Formula  Space group  Theory  Conventional cell volume (9 atoms) [Å³]
ScPtIn  P-62m  PET-MAD-S 1.6 (machine-learned potential)  173.8